Simulation summary

ordered SrSe0.5S0.5(110) slab in P4/mmm, Sr2SeS termination above Sr2SeS, from the bulk band edges
functional: HSE
surface electron affinity: 1.91 eV

Si2Se3S in Cm, (20-1) surface, ending in Se over Se and 2 Si, from the bulk band edges
functional: HSE
surface electron affinity: 3.31 eV

C8H24Cl4N2Pb in Cmc21, (110) surface, ending in half a plane of H over H (out of 3 H), H (out of H2Cl), C, C (out of CCl), half a plane of H, H, half a plane of H, half a plane of H, C, Cl (out of CCl), C, H, HCl (out of H2Cl), 2 H (out of 3 H), half a plane of H and Pb, from the bulk band edges
functional: r²SCAN+rVV10
surface electron affinity: 2.24 eV

Sc3AlO6(10-11) slab in R-3, half a layer of Sc termination above O and ScO2, from the bulk band edges
functional: r²SCAN
surface electron affinity: 1.69 eV